* CaZn2P2 in P-3m1, No. 164: derived from AMSET without the carriers' screening of phonons (r²SCAN's bands fitted to HSE06's, with spin-orbit coupling), and from the phonons' Boltzmann equation (r²SCAN) peak figure of merit with electrons at 600 K for the lattice scaled from 300 K 0.404